Computed values

Q: What does r²SCANh give for Sr4Sb2O in I4mm?
A: The cell volume (Z = 2) is 428.3 Å³.

Q: What does r²SCAN give for RbNdTe4 in #125?
A: The unit cell volume is 447.8 Å³, the number of atoms in the cell is 12 and the volume per atom is 37.32 Å³.